Simulation summary

| Compound | Symmetry | System | Theory | Remark | Result | observed |
|---|---|---|---|---|---|---|
| tetragonal dizirconium silicide | I4/mcm, #140 | under uniaxial strain of +2.4% in the [110] direction, other dimensions fixed | HSE06 | - | average DOS within approximately ±0.2 eV of the Fermi level 0.260 states/eV per atom | - |
| orthorhombic Ti3Pt2PdZn2Al | Amm2, #38 | - | PBEsol | - | average DOS within approximately ±0.2 eV of the Fermi level 0.586 states/eV per atom; VRH shear modulus G 81.01 GPa; Young's modulus E in the Hill approximation 210.1 GPa; ν_VRH 0.296; polycrystalline longitudinal sound velocity 5.292 km s⁻¹; polycrystalline shear wave velocity 2.847 km s⁻¹ | - |
| A15 elemental iron | Pm-3n, #223 | +1.2% isotropic strain within the (001) plane | mTASK | - | average DOS within approximately ±0.2 eV of the Fermi level 0.693 states/eV per atom; spin polarization near EF -65.33 %; largest on-site spin moment 2.945 μ_B | unstrained Fe (γ (fcc), Fm-3m): ordered moment 0.7 μB (for Fe, approximate, metastable γ-Fe at low temperature) |
| tetragonal ScRhAu2 | I-4m2, #119 | - | r2SCAN | - | average DOS within approximately ±0.2 eV of the Fermi level 0.401 states/eV per atom; avg. Fermi velocity vF 5.184 10⁵ m/s | - |
| orthorhombic RhCu5 | Cmmm, #65 | - | HISS | - | average DOS within approximately ±0.2 eV of the Fermi level 0.241 states/eV per atom | - |
| orthorhombic IrCu2Al4 | Cmmm, #65 | - | sX-LDA | - | average DOS within approximately ±0.2 eV of the Fermi level 0.211 states/eV per atom | - |
| rhombohedral NbSn2S3Se3 | R3, #146 | pressure: 4 GPa | HSE06 | doubtful: the average over energy may be far from the value at the Fermi level itself, and can even change the other way | average DOS within approximately ±0.2 eV of the Fermi level 0.175 states/eV per atom | - |
| BaLaPt | P4/nmm | on the lattice of BaCaPt | HSE06 | doubtful | average DOS within approximately ±0.2 eV of the Fermi level 0.740 states/eV per atom | - |